Simulation summary

Tl₂GaAl₂N₅ (No. 119); PET-OMat-S+D3(BJ) (machine-learned potential); volume of the conventional unit cell (20 atoms): 263.8 Å³
AuInSn₂ (No. 123); hybrid DFT (HSE06); unit cell volume: 97.13 Å³; number of atoms in the cell: 4
Nb₄Ag₃ (No. 191); DFT (PBEsol); unit-cell volume (7 atoms): 120.8 Å³; volume per atom: 17.26 Å³
HgPbZn₃S₃Te₂ (No. 8); hybrid DFT (HSE06); volume of the conventional unit cell: 536.5 Å³; number of formula units Z: 2
Al₂BP₃O₁₂ (No. 5); DFT (r2SCAN); cell volume V (36 atoms): 474.5 Å³; volume per atom: 13.18 Å³
CsKGeCl6 (F-43m); DFT (r2SCAN); conventional cell volume: 1027 Å³; number of formula units Z: 4; volume per atom: 28.52 Å³
AgIn2AsTe2 (I-4m2); DFT (r2SCAN); unit cell volume (Z = 2): 385.2 Å³
MoIr (P4/mmm); DFT (r2SCAN); cell volume V: 29.50 Å³; number of formula units Z: 1
ordered MoS₀.₅Se₁.₅ (No. 31); HSE06+D3; cell volume V: 234.3 Å³; number of atoms in the cell: 12
WMo₃Si₈ (No. 123); DFT (r2SCAN); cell volume V: 160.4 Å³; number of formula units Z: 1; volume per atom: 13.37 Å³
Mg4PtAu3Sb4 (P-43m); DFT (LDA); unit cell volume: 254.7 Å³; number of atoms in the cell: 12; volume per atom: 21.22 Å³
Au₇In₃Sn₂Bi₃ (No. 156); PET-MAD-S 1.6 (machine-learned potential); unit cell volume: 367.7 Å³; number of formula units Z: 1; volume per atom: 24.51 Å³
SnNi₂Se₂S (No. 12); DFT (PBEsol); cell volume V: 424.4 Å³; number of atoms in the cell: 24
NaGaCr2O4 (P-3m1); r2SCAN+U; unit cell volume (8 atoms): 85.92 Å³
In2ScAlN4 (Pm); PET-OMat-S (machine-learned potential); volume of the conventional unit cell (8 atoms): 114.1 Å³; volume per atom: 14.26 Å³
Ba₂NiSbO₆ (No. 225); DFT (PBEsol); unit-cell volume (40 atoms): 508.9 Å³
L12 Fe₃Ga (No. 221); DFT (r2SCAN); cell volume V (4 atoms): 48.28 Å³; volume per atom: 12.07 Å³
Ga3AlP2As2 (P-4m2); DFT (PBEsol); unit cell volume: 171.6 Å³; number of formula units Z: 1; volume per atom: 21.45 Å³
TiZrNbN₃ (No. 42); DFT (PBEsol); unit cell volume (Z = 4): 253.8 Å³; volume per atom: 10.58 Å³
La₂CuTiO₆ (No. 14); DFT (r2SCAN); volume of the unit cell (Z = 2): 246.4 Å³
LaTiO₂S (No. 123); SevenNet-0 (machine-learned potential); unit cell volume: 76.29 Å³; number of formula units Z: 1
PbCrO4 (P21/c); PBE+D3 (remark: D3 may have made this false); unit cell volume (24 atoms): 356.6 Å³; volume per atom: 14.86 Å³
Hf₄CO (No. 10); BLYP; cell volume (6 atoms): 98.95 Å³
V₃N₂ (No. 12); DFT (r2SCAN); volume of the unit cell (20 atoms): 196.6 Å³; volume per atom: 9.830 Å³